compound & symmetry & method & ωp [eV] & rms electron group velocity at EF [×10⁵ m/s] & bulk resistivity × electron mean free path [×10⁻¹⁶ Ω m²] & min. plasma freq. [eV] & Drude plasma energy (maximum over directions) [eV] & ρ0λ along the best axis [×10⁻¹⁶ Ω m²] \\
\hline
tetragonal Nb5Ga2Sb & I4/mcm, #140 & r2SCAN & 2.46 & 4.26 & 36.5 & 2.32 & 2.52 & 35.0 \\
orthorhombic LaY2Pt2AgIn3 & Amm2, #38 & r2SCAN & 3.52 & 4.85 & 21.4 & 2.37 & 4.99 & 11.2 \\
Nb3RhIr2 & P4/mmm & r2SCAN & 7.28 & 6.43 & 6.32 & 6.76 & 7.52 & 5.79 \\
orthorhombic Sc5Ga2Bi2 & Cmce, #64 & r2SCAN & 1.02 & 1.61 & 85.4 & 0.63 & 1.24 & 59.3 \\